Calculated properties

SnPt6La2Si (space group Pmmn, no. 59) by DFT (r2SCAN) -> cell volume 417.2 Å³, number of formula units Z 2, volume per atom 20.86 Å³
Sn2GeSi (space group Pmm2, no. 25) by GFN1-xTB (tight binding) -> volume of the conventional unit cell 110.5 Å³, number of formula units Z 1
UYB8 (space group Cmmm, no. 65) by DFT (r2SCAN) -> unit cell volume 405.2 Å³, number of atoms in the cell 40
Ta4CN (space group P-3m1, no. 164) by DFT (r2SCAN) -> volume of the conventional unit cell 81.48 Å³, number of formula units Z 1
TiHfPbSrO6 (space group I-4, no. 82) by MACE-MPA-0 (machine-learned potential) -> cell volume V (20 atoms) 264.9 Å³
NaLi2F3 (space group Cmc21) by DFT (r2SCAN) -> unit cell volume (24 atoms) 273.1 Å³
ZnHgCd2Se4 (space group Cm, no. 8) by DFT (r2SCAN) -> cell volume V 437.7 Å³, number of formula units Z 2
Sc2PBr2 (space group P-3m1, no. 164) by r2SCAN+rVV10 -> unit-cell volume 116.2 Å³, number of atoms in the cell 5, volume per atom 23.24 Å³
In3As2N (space group I-4m2, no. 119) by DFT (LDA) -> conventional cell volume 270.2 Å³, number of formula units Z 2, volume per atom 22.52 Å³
ZrTiCo2Ni12 (space group I4/mmm) by EAM (force field) -> unit cell volume 373.2 Å³, number of formula units Z 2
Ga3Sr4 (space group P-3, no. 147) by DFT (r2SCAN) -> volume of the unit cell 714.2 Å³, number of formula units Z 3
InLaSrO4 (space group I4mm, no. 107) by DFT-PBEsol -> conventional cell volume (14 atoms) 214.1 Å³